Simulation summary

Formula; Space group; System; Functional; Remark; Result
Au3K3Sb2; R-3m, no. 166; -; r2SCAN+rVV10; -; "average phonon frequency of the K atoms 104 cm-1; average phonon frequency of the Au atoms 64 cm-1; average phonon frequency of the Sb atoms 116 cm-1"
AlV7; Cmmm, no. 65; -; r2SCAN; -; "CIELAB lightness L* 78; CIELAB a* 3; colour coordinate b* 0.00; CIELAB chroma 3"
RuBaN; P42/mmc, no. 131; -; MACE-MPA-0 (machine-learned potential); without LO-TO splitting; ω_max(Γ) 490 cm-1
AlSrF6; R-3m, no. 166; -; r2SCAN; -; "d ln M/d ln V 0.05; bulk modulus 72.8 GPa"
GdNaO2; I41/amd, no. 141; -; r2SCAN; -; "electric field gradient Vzz at Na 2.26 ×10²¹ V/m²; asymmetry parameter η of the Na EFG tensor 0.00; size of the Na NMR quadrupolar coupling CQ 5.69 MHz; highest-frequency Na NQR line 2.84 MHz; electric field gradient Vzz at Gd -4.91 ×10²¹ V/m²; asymmetry parameter η of the Gd EFG tensor 0.00"
OsCaSr2O6; P21/c, no. 14; -; r2SCAN shifted to the HSE06 gap; -; "calculated blueshift of the absorption onset from the bandgap 0.00 eV; photon energy hν at the 10 per micron onset of direct absorption 1.35 eV; maximum theoretical PV efficiency for a 0.5-micrometer-thick absorber (direct absorption only) 31.2 %"
MnBaP2S8; P-3, no. 147; at T = 300 K; r2SCAN; -; "κL ∥ a (within one 100 nm grain) 1.3 W/(m K); grain-interior phonon thermal conductivity parallel to b at 100 nm grain size 1.3 W/(m K); κL along c in a single 100 nm grain 0.70 W/(m K)"
CoGaAl; P4mm; -; r2SCAN; -; average volume per atom 13.3 Å3/atom
PtNa2F6; P42/mnm, no. 136; -; r2SCAN with spin–orbit coupling; -; "valence-band spin-splitting energy 0.00 meV; spin-splitting parameter α of the valence band 0.00 eV Å; spin splitting ΔCB 0.00 meV; coefficient α of the linear-in-k spin splitting in the conduction band 0.00 eV Å"
Ir4Si5; P-4c2; -; r2SCAN; -; "energy above the convex hull 35 meV atom⁻¹; atomisation energy per atom 6.44 eV/atom; ρ 11.29 g/cm³; energy of formation including the spin-orbit interaction -0.658 eV/atom"
Ga2Rh4NiMn; P4/mmm, no. 123; -; r2SCAN; -; "absorptive part of the interband relative permittivity at 3 eV 15; absorptive part of the interband relative permittivity at 5 eV 6.2"
Ti8CaS16; P-3m1, no. 164; -; r2SCAN+rVV10; -; "shear elastic modulus 30.9 GPa; E 75.9 GPa; Poisson's coefficient ν 0.23; ρ 3.08 g/cm³; bulk modulus 40.7 GPa; universal anisotropy index A^U 2.5"